Computed values

CaBeSbH (No. 156) was studied in DFT-r2SCAN, where its Eg (r2SCAN, no SOC) equals 1.61 eV.

C16H12Cl2OS (No. 4) was studied in DFT-r2SCAN, where its Eg (r2SCAN, no SOC) equals 1.59 eV.

Within DFT-r2SCAN, C14H18BrClN2 (No. 2) is found to have an Eg (r2SCAN, no SOC) of 3.73 eV.

C20H24Mo2N2O8 (No. 2) was studied in DFT-r2SCAN, where its Eg (r2SCAN, no SOC) equals 1.67 eV.

Ca3BN3 (No. 176) was studied in DFT-r2SCAN, where its Eg (r2SCAN, no SOC) equals 1.60 eV.

Within DFT-r2SCAN, Ag2S3 (Fdd2) is found to have an Eg (r2SCAN, no SOC) of 1.00 eV.

Within DFT-r2SCAN, KAs4O6(N3) (No. 191) is found to have an Eg (r2SCAN, no SOC) of 3.36 eV.

Within DFT-r2SCAN, C3H5N9 (P-1) is found to have an Eg (r2SCAN, no SOC) of 3.52 eV.

Rb6H4Se (No. 63) was studied in DFT-r2SCAN, where its Eg (r2SCAN, no SOC) equals 2.60 eV.

Within DFT-r2SCAN, NO2F (No. 14) is found to have an Eg (r2SCAN, no SOC) of 4.89 eV.

Ra2CuScO4 (No. 123) was studied in DFT-r2SCAN, where its Eg (r2SCAN, no SOC) equals 2.62 eV.

Within DFT-r2SCAN, Fr2Pb3O6 (No. 12) is found to have an Eg (r2SCAN, no SOC) of 1.22 eV.

CsTlSc2S4 (No. 187) was studied in DFT-r2SCAN, where its Eg (r2SCAN, no SOC) equals 1.61 eV.

TiSn3O8 (No. 71) was studied in DFT-r2SCAN, where its Eg (r2SCAN, no SOC) equals 2.47 eV.

Within DFT-r2SCAN, K2Na2ThSe4 (C2/m) is found to have an Eg (r2SCAN, no SOC) of 2.65 eV.